First-principles data

- BaPbF6 (space group R-3), Al on Pb's site: r2SCAN with HSE06 band edges (remark: further charges may be stable) zero-phonon line (ZPL) for electron capture at q = 0 2.26 eV, lattice reorganization energy λ (e⁻ capture, initial q = 0) 2.03 eV, average phonon energy for electron capture in charge state 0 51 meV, Huang–Rhys factor (lower bound) for electron capture in the 0 charge state 39.9, configuration-coordinate crossing-point barrier for electron capture by the 0 charge state 0.01 eV
- Se2TeZn3 (space group No. 9), Te_Zn, crystallographic site 4a located at 0.03, 0.41, 0.02: r2SCAN+rVV10 with HSE06 band edges zero-phonon line (ZPL) for electron capture at q = +1 1.33 eV, lattice reorganization energy λ (e⁻ capture, initial q = +1) 0.39 eV, average phonon energy for electron capture in charge state +1 18 meV, configuration-coordinate crossing-point barrier for electron capture by the +1 charge state 0.56 eV, photoluminescence peak energy for radiative recombination of a conduction-band electron with the defect in charge state +1 0.94 eV, emission FWHM at room temperature for electron capture in charge state +1 0.34 eV
- Ta2FePtSn2 (space group I-42d), Sn vacancy: r2SCAN with HSE06 band edges ZPL (h⁺ capture at q = -2) 0.76 eV, relaxation energy for hole capture in charge state -2 0.10 eV, peak emission energy E_em for hole capture at charge -2 (if radiative) 0.66 eV, photoluminescence linewidth at room temperature for recombination of a valence-band hole with the defect in charge state -2 0.17 eV
- chalcopyrite Ga0.5Al0.5P, V_P: r2SCAN with HSE06 band edges (remark: further charges may be stable) ZPL (h⁺ capture at q = -1) 1.45 eV, relaxation energy for hole capture in charge state -1 0.53 eV, average vibrational quantum for hole capture by a center of charge -1 22 meV, lower-bound Huang-Rhys factor for capture of a hole by the defect with charge -1 23.7, ΔE_b (classical, nonradiative hole capture, q = -1) 0.40 eV, peak emission energy E_em for hole capture at charge -1 (if radiative) 0.92 eV
- ordered W0.875Mo0.125Se2 (space group No. 187), V_Mo: r2SCAN+rVV10 with HSE06 band edges zero-phonon line (ZPL) for electron capture at q = 0 0.99 eV, lattice reorganization energy λ (e⁻ capture, initial q = 0) 0.11 eV, average phonon energy for electron capture in charge state 0 17 meV, Huang–Rhys factor (lower bound) for electron capture in the 0 charge state 6.7, configuration-coordinate crossing-point barrier for electron capture by the 0 charge state 1.67 eV, photoluminescence peak energy for radiative recombination of a conduction-band electron with the defect in charge state 0 0.88 eV
- ordered Ga0.5Al1.5O3 (space group No. 148), V_Al, Wyckoff site 6c, atomic coordinates 0, 0, 0.43: r2SCAN with HSE06 band edges zero-phonon line (ZPL) for electron capture at q = -2 3.63 eV, lattice reorganization energy λ (e⁻ capture, initial q = -2) 1.42 eV, average phonon energy for electron capture in charge state -2 75 meV, Huang–Rhys factor (lower bound) for electron capture in the -2 charge state 19.0, configuration-coordinate crossing-point barrier for electron capture by the -2 charge state 0.86 eV, photoluminescence peak energy for radiative recombination of a conduction-band electron with the defect in charge state -2 2.21 eV
- SrSnO3 (space group Imma), Sr vacancy: r2SCAN with HSE06 band edges (remark: The perfect crystal gains by a distortion that a defect or a carrier set off in another calculation, so it is probably unstable at 0 K, and these numbers are for the undistorted form) zero-phonon line (ZPL) for electron capture at q = -1 2.25 eV, lattice reorganization energy λ (e⁻ capture, initial q = -1) 0.94 eV, average phonon energy for electron capture in charge state -1 51 meV, Huang–Rhys factor (lower bound) for electron capture in the -1 charge state 18.5, configuration-coordinate crossing-point barrier for electron capture by the -1 charge state 0.45 eV, photoluminescence peak energy for radiative recombination of a conduction-band electron with the defect in charge state -1 1.31 eV
- 4H-silicon carbide, C_i: HSE06 zero-phonon line (ZPL) for electron capture at q = +1 1.61 eV, lattice reorganization energy λ (e⁻ capture, initial q = +1) 0.49 eV, average phonon energy for electron capture in charge state +1 112 meV, Huang–Rhys factor (lower bound) for electron capture in the +1 charge state 4.4, configuration-coordinate crossing-point barrier for electron capture by the +1 charge state 0.63 eV, photoluminescence peak energy for radiative recombination of a conduction-band electron with the defect in charge state +1 1.12 eV
- AlO6ScTe (space group No. 163), V_Te: r2SCAN with HSE06 band edges (remark: further charges may be stable) zero-phonon line (ZPL) for electron capture at q = -1 2.67 eV, lattice reorganization energy λ (e⁻ capture, initial q = -1) 1.16 eV, average phonon energy for electron capture in charge state -1 63 meV, Huang–Rhys factor (lower bound) for electron capture in the -1 charge state 18.3, configuration-coordinate crossing-point barrier for electron capture by the -1 charge state 0.49 eV, photoluminescence peak energy for radiative recombination of a conduction-band electron with the defect in charge state -1 1.51 eV
- Au3Bi4Sm3 (space group No. 220), Bi_i: r2SCAN+rVV10 with HSE06 band edges ZPL (h⁺ capture at q = +1) 0.40 eV, relaxation energy for hole capture in charge state +1 0.07 eV, peak emission energy E_em for hole capture at charge +1 (if radiative) 0.33 eV, photoluminescence linewidth at room temperature for recombination of a valence-band hole with the defect in charge state +1 0.14 eV